{"compound": "Li₄CdN₂", "space_group": "#160", "method": "r²SCAN+rVV10", "total magnetic moment per atom [μ_B/atom]": 0.00}
{"compound": "MnHfF₆", "space_group": "#148", "method": "r²SCAN+U", "total magnetic moment per atom [μ_B/atom]": 0.00}
{"compound": "VWSi", "space_group": "#62", "method": "DFT (r2SCAN)", "total magnetic moment per atom [μ_B/atom]": 0.00}
{"compound": "BeHF", "space_group": "#39", "method": "r²SCAN+rVV10", "total magnetic moment per atom [μ_B/atom]": 0.00}
{"compound": "Li₅Cu₃S₄", "space_group": "#6", "method": "r²SCANh", "total magnetic moment per atom [μ_B/atom]": 0.00}
{"compound": "Pt2BiSb", "space_group": "P-6m2", "method": "DFT (r2SCAN)", "total magnetic moment per atom [μ_B/atom]": 0.00}
{"compound": "CuIrO₂", "space_group": "#166", "method": "DFT (r2SCAN)", "total magnetic moment per atom [μ_B/atom]": 0.00}
{"compound": "B₄CN₄", "space_group": "#42", "method": "DFT-PBE", "total magnetic moment per atom [μ_B/atom]": 0.00}
{"compound": "Ta₄B₇", "space_group": "#187", "method": "DFT-PBE", "total magnetic moment per atom [μ_B/atom]": 0.00}
{"compound": "barium squarate", "space_group": "#140", "method": "DFT (r2SCAN)", "total magnetic moment per atom [μ_B/atom]": 0.00}
{"compound": "LaOs₂Ge₇", "space_group": "#65", "method": "DFT (r2SCAN)", "total magnetic moment per atom [μ_B/atom]": 0.00}
{"compound": "Ca2PbO4", "space_group": "Pbam", "method": "hybrid DFT (HSE06)", "total magnetic moment per atom [μ_B/atom]": 0.00}